1. La2CuSbS6 [P21/c], (001) surface, ending in half a plane of S over La2S2: DFT (r2SCAN) electron work function 4.16 eV
2. In₂CoFeLa₆ [I4mm], (101) facet, La₃In-terminated, with Fe beneath: DFT (r2SCAN) electron work function 2.93 eV
3. Mn5Si3-type Y₅Si₃, (101̄2) facet: DFT (r2SCAN) electron work function 3.39 eV [lab value: Y5Si3 (P63/mcm): work function = 3.5 eV]
4. SrFe2OS2 [Pmmn], (031) surface, ending in half a plane of O over 2 S: DFT (r2SCAN) electron work function 4.28 eV
5. Sc3MgCo8 [R3m], (11-20) surface: DFT (r2SCAN) electron work function 3.94 eV
6. Zn₆Cu₅ [Immm], (010) facet, 9.4 Å thick film: hybrid DFT (HSE06) electron work function 4.16 eV
7. PtCaBa [P4/nmm], (100) facet, 9.4 Å thick film: r2SCAN+rVV10 electron work function 2.62 eV
8. silver(II) oxide [C2/c], (311̄) facet: DFT (PBEsol) electron work function 5.76 eV
9. Ag₂Ba [Imma], (101̄1) facet: DFT (r2SCAN) electron work function 2.75 eV
10. Pt₃Ni [I4/mmm], (101) facet, Ni-terminated, with Pt beneath: DFT (r2SCAN) electron work function 4.54 eV
11. TaNbB [Cmcm], (111) surface: r2SCAN+rVV10 electron work function 4.54 eV
12. HgCuAgGeTe₄ [I4̄], (101) facet, terminated by a half layer of Te, with Hg beneath: r2SCAN+rVV10 electron work function 4.87 eV
13. ZrBe₂ [P6/mmm], (112̄0) facet, 9.5 Å thick film: hybrid DFT (HSE06) electron work function 3.95 eV
14. ZnPtRhCa₂ [Imm2], (010) facet, Ca-terminated, with RhPtZn beneath: DFT (r2SCAN) electron work function 2.22 eV
15. La3Ir, (100) film, about 11 Å thick: HSE12s electron work function 2.93 eV
16. Co₃Mn₂Th [P6/mmm], (112̄2) facet: DFT (r2SCAN) electron work function 3.78 eV